Simulation summary

DFT-PBE predicts that GdIr6SnB2 (space group P4/mmm) has a unit cell volume of 149.4 Å³ and a number of formula units Z of 1.

DFT (r2SCAN) predicts that orthorhombic Mg3Pt5 (space group Cmmm, orthorhombic) has a unit cell volume of 246.7 Å³ and a number of formula units Z of 2.

hybrid DFT (HSE06) predicts that ZnCd2Se3 (space group I212121) has a unit cell volume (24 atoms) of 575.3 Å³.

DFT-PBEsol gives NiCuAl (space group P3m1) a unit cell volume (3 atoms) of 36.19 Å³.

DFT-PBE predicts that orthorhombic Hf2MoNbSi4 (space group Pmmm, orthorhombic) has a unit cell volume (Z = 1) of 131.1 Å³ and a volume per atom of 16.39 Å³.

r2SCAN+rVV10 gives orthorhombic BBeLiN2 (space group Pmma, orthorhombic) a unit cell volume (10 atoms) of 84.20 Å³ and a volume per atom of 8.420 Å³.

PBE+D3(BJ) predicts that orthorhombic ordered Ge0.5Si0.5O2 (space group C222_1, orthorhombic) has a unit cell volume (24 atoms) of 321.7 Å³.

DFT (r2SCAN) gives anilite Cu7S4 a unit cell volume of 668.4 Å³ and a number of formula units Z of 4.

DFT-PBE gives greenockite (CdS) a unit cell volume (Z = 2) of 104.2 Å³.

DFT-PBEsol gives HfZr (space group P-6m2) a unit cell volume of 44.02 Å³ and a number of atoms in the cell of 2.

DFT (r2SCAN) gives Na2BaFeH6 (space group F-43m) a unit cell volume of 456.8 Å³ and a number of atoms in the cell of 40.

hybrid DFT (HSE06) gives tetragonal LiLuO2 (space group I4_1/amd, tetragonal) a unit cell volume of 192.0 Å³ and a number of atoms in the cell of 16.

PET-OMat-S (machine-learned potential) predicts that Ir2Co4Pt (space group Imm2) has a unit cell volume (Z = 2) of 176.0 Å³.

PET-OMat-S (machine-learned potential) gives tetragonal FePb2 (space group P4_2/mnm, tetragonal) a unit cell volume (6 atoms) of 145.6 Å³.

MACE-MPA-0 (machine-learned potential) gives beta-Ge3N4 (space group P63/m) a unit cell volume (14 atoms) of 177.3 Å³.

DFT (LDA) gives MoW2Co (space group Ama2) (remark: doubtful) a unit cell volume of 224.1 Å³ and a number of atoms in the cell of 16.